At the the study of adsorption in HSE06+D4 (starting from r2SCAN+rVV10's structures) level, Na2HfTe3(101) surface (C2/c) shows an adsorption energy of CO by HSE06+D4 of -0.66 eV.